{"formula": "monoclinic P1 Pb1", "sg": "C2/m, #12", "xc": "r²SCAN+rVV10", "unit cell volume [Å³]": 618.0, "number of atoms in the cell": 24}
{"formula": "orthorhombic Cr1 Nb1 S4", "sg": "Cmmm, #65", "xc": "MACE-MPA-0 (machine-learned potential)", "volume of the unit cell [Å³]": 231.0, "number of atoms in the cell": 12, "volume per atom [Å³]": 19.25}
{"formula": "monoclinic Cu1 Ni1 Pt1 Te3", "sg": "C2/m, #12", "xc": "r²SCAN+rVV10", "cell volume V [Å³]": 541.4, "number of atoms in the cell": 24}
{"formula": "cubic P4 Zr3", "sg": "I-43d, #220", "xc": "SCAN", "volume of the conventional unit cell [Å³]": 488.2, "number of formula units Z": 4, "volume per atom [Å³]": 17.44}
{"formula": "orthorhombic Mn5 N4 V1", "sg": "Cmmm, #65", "xc": "r2SCAN meta-GGA", "cell volume [Å³]": 211.4, "number of atoms in the cell": 20}
{"formula": "Na6MgO4", "sg": "P63mc", "xc": "r²SCAN+rVV10", "unit cell volume (Z = 2) [Å³]": 284.0}
{"formula": "cubic cesium thallium trichloride", "sg": "Pm-3m, #221", "xc": "DFT (PBE)", "conventional cell volume [Å³]": 174.1, "number of atoms in the cell": 5}
{"formula": "tetragonal Ag1 Cu2", "sg": "P4/nmm, #129", "xc": "PET-OMat-S (machine-learned potential)", "unit cell volume (6 atoms) [Å³]": 86.59, "volume per atom [Å³]": 14.43}